At the DFT-PBEsol level, 15R-SiC shows a unit cell volume (hexagonal axes) of 310.5 Å³ and a number of atoms in the cell of 30.
At the DFT (LDA) level, AlHgSe (P-6m2, no. 187) shows a unit cell volume of 146.8 Å³ and a number of formula units Z of 2.
At the DFT-r2SCAN level, U2O2Te (I4/mmm, no. 139) shows a unit cell volume of 204.9 Å³ and a number of atoms in the cell of 10.
At the DFT-PBEsol level, Ca2Sn5Sb (P4/mmm) shows a unit cell volume (Z = 1) of 207.0 Å³.
At the DFT-PBEsol level, Ga4N3As (Amm2, no. 38) shows a unit cell volume of 222.5 Å³, a number of formula units Z of 2 and a volume per atom of 13.91 Å³.
At the SevenNet-0 (machine-learned potential) level, BiTaTe4 (Pmn21) (remark: doubtful: it relaxed to a cell whose proportions differ from the given one's by over 8%) shows a unit cell volume (12 atoms) of 435.2 Å³ and a volume per atom of 36.26 Å³.
At the r2SCAN+rVV10 level, Ru2OBr8 (C2/m, no. 12) shows a unit cell volume (Z = 2) of 594.4 Å³.
At the PET-OMAD-S (machine-learned potential) level, Cu2Mg3P2S (P4/mmm, no. 123) shows a unit cell volume of 125.2 Å³ and a number of formula units Z of 1.
At the DFT-PBEsol level, VAu3S3Te (R3m, no. 160) shows a unit cell volume (hexagonal axes, 24 atoms) of 595.2 Å³.
At the r2SCAN+rVV10 level, BiSb3P4S4 (P1, no. 1) shows a unit cell volume of 318.7 Å³ and a number of formula units Z of 1.
At the optB86b-vdW level, Pd2PbBi4 (I4/mmm) shows a unit cell volume of 357.4 Å³ and a number of formula units Z of 2.
At the SevenNet-0 (machine-learned potential) level, Zr3V (Fm-3m) shows a unit cell volume of 330.7 Å³, a number of atoms in the cell of 16 and a volume per atom of 20.67 Å³.